GaAl14Si [Amm2, orthorhombic]
functional: r2SCAN meta-GGA
unit cell volume: 507.8 Å³
number of atoms in the cell: 32
volume per atom: 15.87 Å³

MgCd2ZnTe4 [Cm, monoclinic]
functional: GGA-PBE
cell volume: 544.9 Å³
number of formula units Z: 2

FrK2I2Cl [Cm]
functional: GGA-PBEsol
cell volume: 1035 Å³
number of atoms in the cell: 24

PbHg3SeTe3 [P4/mmm, tetragonal]
functional: MACE-MPA-0 (machine-learned potential)
unit cell volume: 240.9 Å³
number of formula units Z: 1

Ta2B [I4/mcm, tetragonal]
functional: r2SCAN meta-GGA
cell volume: 163.0 Å³
number of atoms in the cell: 12

Sr2Cl3I [P-6m2, hexagonal]
functional: r2SCAN meta-GGA
unit-cell volume: 259.4 Å³
number of formula units Z: 1

GaAlP2 [P3m1]
functional: MACE-MPA-0+D3(BJ) (machine-learned potential)
volume of the unit cell: 81.39 Å³
number of formula units Z: 1
volume per atom: 20.35 Å³

CeZnN2 [R-3m, rhombohedral]
functional: r2SCAN meta-GGA
unit cell volume (hexagonal axes): 203.6 Å³
number of formula units Z: 3

half-Heusler TiCoSb [F-43m, cubic]
functional: PET-OMat-S (machine-learned potential)
volume of the conventional unit cell (12 atoms): 204.5 Å³
volume per atom: 17.04 Å³

OsSb4 [C2221]
functional: GGA-PBEsol
cell volume: 504.8 Å³
number of formula units Z: 4

CsRbPt3S4 [Fmm2, orthorhombic]
functional: PET-MAD-S 1.6 (machine-learned potential)
cell volume V (Z = 4): 962.4 Å³
volume per atom: 26.73 Å³

Hf(CN2)2 [C2/m]
functional: r2SCAN meta-GGA
cell volume: 182.4 Å³
number of atoms in the cell: 14

Cd4HgS4Te [Cm, monoclinic]
functional: r2SCAN meta-GGA
unit cell volume: 545.2 Å³
number of atoms in the cell: 20

HfTaMg2 [P4/mmm, tetragonal]
functional: PET-OMat-S (machine-learned potential)
unit cell volume (4 atoms): 80.48 Å³

NbO [Pm-3m, cubic]
functional: PET-OMat-S (machine-learned potential)
cell volume V: 77.42 Å³
number of atoms in the cell: 6

LiAlS2 [P3m1, trigonal]
functional: GGA-PBE
conventional cell volume: 247.7 Å³
number of formula units Z: 3
volume per atom: 20.64 Å³

Ag2MgSiSe3S [Pc]
functional: r2SCAN meta-GGA
volume of the unit cell: 388.5 Å³
number of atoms in the cell: 16
volume per atom: 24.28 Å³

CdPb2HgS3Se [Pm, monoclinic]
functional: HSE06 hybrid DFT
conventional cell volume: 247.9 Å³
number of atoms in the cell: 8

CuAgAl2S3Te [P1, triclinic]
functional: DFT-LDA
volume of the unit cell: 165.5 Å³
number of atoms in the cell: 8

HfTiCN [P3m1, trigonal]
functional: GGA-PBE
cell volume V: 44.47 Å³
number of atoms in the cell: 4

cubic perovskite BaGeO3 [Pm-3m, cubic]
functional: DFT-LDA
volume of the unit cell (5 atoms): 58.13 Å³
volume per atom: 11.63 Å³

AlB2-type ZrB2
functional: GGA-PBE
unit-cell volume (Z = 1): 30.89 Å³

Zn2Cd2STe3 [C2, monoclinic]
functional: PBEsol+D3
unit-cell volume: 448.2 Å³
number of atoms in the cell: 16

Y4Au3Li [P4/mmm, tetragonal]
functional: HSEsol
unit cell volume: 184.9 Å³
number of formula units Z: 1
volume per atom: 23.11 Å³

Ni4CuAgIn6 [P2/m]
functional: GGA-PBEsol
unit cell volume: 213.5 Å³
number of atoms in the cell: 12

CaAg2SiS4 [I222, orthorhombic]
functional: optB86b-vdW
volume of the conventional unit cell (Z = 2): 333.6 Å³

Ti7Ta4O24 [Pmmm, orthorhombic]
functional: r²SCANh
cell volume V: 386.4 Å³
number of atoms in the cell: 35

Cs2Hg2UCl6 [C2/m, monoclinic]
functional: r²SCAN+rVV10
volume of the unit cell: 751.3 Å³
number of formula units Z: 2
volume per atom: 34.15 Å³

Ra2CmNbO6 [Fm-3m, cubic]
functional: r2SCAN meta-GGA
unit cell volume: 649.6 Å³
number of atoms in the cell: 40

Ca2LaAgF8 [I4/mmm, tetragonal]
functional: r²SCAN+rVV10
unit cell volume: 345.8 Å³
number of atoms in the cell: 24
volume per atom: 14.41 Å³

CoMnO3 [C2/m, monoclinic]
functional: PBE+U
unit-cell volume: 217.4 Å³
number of formula units Z: 4
volume per atom: 10.87 Å³

Ga3AsSb2 [I-4m2, tetragonal]
functional: PET-OMat-S+D3(BJ) (machine-learned potential)
unit-cell volume (12 atoms): 321.5 Å³